DFT results

## LiV2CrH6 (C2/m)
r²SCAN results
magnetic moment: 0.00 μB per formula unit

## Cu4GaNbO8 (I-4m2)
GGA-PBEsol results
remark: another spin order may be lower
net moment: 3.79 μB/formula unit